Calculated properties

Calculations on Sn2Ge5C (Cmm2) (+0.8% biaxial strain parallel to (100)) with r²SCAN yield a longest Ge–neighbour distance in the first coordination sphere of 2.608 Å and a relative change in the (100) interplanar spacing of -0.488 %.